Computed values

tellurium replacing germanium or silicon at the interface of C49-TiSi₂(010) on Si₀.₅Ge₀.₅(001), 1.62×10¹⁴/cm²
functional: HSE06
remark: a lone dopant may differ; an idealized interface; the same calculation in r2SCAN failed its lab check
E_rel (Si site, Si₀.₅Ge₀.₅ interior, main interface site = 0): 2.76 eV
E_rel (replacing Si, Si₀.₅Ge₀.₅ atomic layer 3, ref. main interface site): 1.68 eV
relative energy of the impurity substituting for Si in the first C49-TiSi₂ atomic layer, referenced to the main interface site: 0.00 eV
substitutional impurity energy on the Si site in bulk C49-TiSi₂, relative to the main interface site: 3.20 eV